Simulation summary

| formula | space group | functional | conventional cell volume [Å³] | number of atoms in the cell | volume per atom [Å³] |
|---|---|---|---|---|---|
| cubic Cu2O (copper(I) oxide) | Pn-3m, #224 | r2SCAN | 77.25 | 6 | 12.87 |